Computed values

Within rVV10, InHS [P1̄, #2] is found to have a volume of the conventional unit cell of 135.4 Å³ and a number of formula units Z of 2.